Simulation summary

[LDA] Ga6AlN2As5 (Cm) (remark: doubtful: the gap is so narrow that the bands may be crossed or inverted): calculated E_gap = 0.07 eV